Simulation summary

We ran r²SCAN on Sc<sub>3</sub>Th<sub>5</sub> (#123) and found that its net magnetic moment is 0.00 μB per formula unit.
When O<sub>16</sub>Si<sub>3</sub>V<sub>10</sub> (#166) is calculated with r2SCAN+U, the magnetic moment is 0.00 μB/formula unit.
We ran GGA-PBE on B<sub>4</sub>Re<sub>3</sub>Y (#176) and found that its magnetic moment is 0.00 μB/formula unit.
When Pt<sub>3</sub>Rb<sub>2</sub>Te<sub>4</sub> (#69) is calculated with r2SCAN+rVV10, the magnetic moment is 0.00 μB per formula unit.
We ran GGA-PBEsol on CrPd<sub>12</sub> (#204) (remark: not the ground state) and found that its net moment is 0.79 μB per formula unit.
When La<sub>3</sub>SrTe<sub>4</sub> (#221) is calculated with r²SCAN, the magnetic moment per formula unit is 0.00 μB.
When Pt2CuIn (P4/mmm) is calculated with HSE, the net moment is 0.00 μB per formula unit.
We ran r2SCANh on O<sub>32</sub>SnTi<sub>7</sub>Zn<sub>16</sub> (#12) and found that its total magnetic moment is 0.00 μB per formula unit.
We ran r²SCAN on cubic Laves phase Co<sub>2</sub>Y and found that its total magnetic moment is 2.03 μB per formula unit.
We ran GGA-PBE on CrO<sub>5</sub>Pb<sub>2</sub> (#12) and found that its total spin moment is 0.00 μB/formula unit.
We ran BEEF-vdW on Al<sub>8</sub>Cu<sub>4</sub>Zr (#139) and found that its total spin moment is 0.00 μB per formula unit.
We ran r2SCAN+rVV10 on HfTe4 (P4/mcc) and found that its total spin moment is 0.00 μB per formula unit.
We ran HSEsol on AlCd<sub>2</sub>LiS<sub>4</sub> (#164) and found that its magnetic moment per formula unit is 0.00 μB.
When La<sub>3</sub>N<sub>6</sub>V<sub>2</sub> (#139) is calculated with r²SCAN, the total magnetic moment is 0.00 μB per formula unit.
When Be3CoO4 (I-42m) is calculated with PBEsol+U (remark: other calculations of this phase find no net moment), the net moment is 3.00 μB per formula unit.
We ran r2SCAN+rVV10 on wolframite-type GaO<sub>4</sub>Ta and found that its magnetic moment per formula unit is 0.00 μB.
When K4CoMo4O15 (P-3) is calculated with r2SCAN+U, the total spin moment per formula unit is 0.00 μB.
When Ag<sub>2</sub>Pd<sub>5</sub>Si<sub>3</sub> (#36) is calculated with r²SCAN, the magnetic moment is 0.00 μB per formula unit.
We ran r²SCAN on ScCoAl (Amm2) (remark: the magnetic order is undecided) and found that its net magnetic moment is 0.98 μB/formula unit.
We ran r²SCAN on B<sub>2</sub>CaCo<sub>2</sub> (#70) and found that its net magnetic moment per formula unit is 0.00 μB.
We ran r²SCAN on Fe<sub>4</sub>Ni<sub>5</sub>Pd<sub>4</sub> (#87) (remark: another spin order may be lower) and found that its net magnetic moment is 17.39 μB/formula unit.
We ran r²SCAN on Li6Ir7Al16 (Fm-3m) and found that its total magnetic moment per formula unit is 0.00 μB.
When CuLaOTe (#129) is calculated with HSE, the net magnetic moment is 0.00 μB per formula unit.
When In<sub>5</sub>Rh<sub>2</sub> (#12) is calculated with rev-vdW-DF2, the net magnetic moment per formula unit is 0.00 μB.
When CsCdF3 (P63/mmc) is calculated with r²SCAN, the magnetic moment is 0.00 μB/formula unit.
When CoMo<sub>6</sub>Rh (#200) is calculated with GGA-PBEsol (remark: another spin order may be lower), the net magnetic moment is 1.54 μB/formula unit.
When Co3CuAl4 (P3m1) is calculated with optB86b-vdW (remark: another spin order may be lower), the net magnetic moment per formula unit is 3.30 μB.
When Sc3FeCo8 (R3m) is calculated with r²SCAN, the net magnetic moment is 13.21 μB per formula unit.
We ran r2SCAN+rVV10 on Cs<sub>6</sub>InSb<sub>3</sub> (#11) and found that its magnetic moment is 0.00 μB/formula unit.
When Ag24CuSb7O32 (P1) is calculated with r²SCAN, the magnetic moment is 0.00 μB/formula unit.
When LaAsTe (Pnma) is calculated with r2SCAN+rVV10, the magnetic moment is 0.00 μB per formula unit.
When Nd2Th3 (R-3m) is calculated with r²SCAN (remark: 4f moments left out), the net magnetic moment per formula unit is 0.00 μB.